Calculated properties

Within ensemble Monte Carlo (on r2SCAN's valleys corrected by HSE06), monoclinic ZrO2 (remark: still rising where the simulation ends) is found to have a peak electron drift velocity at 600 K of 0.659 10⁷ cm/s.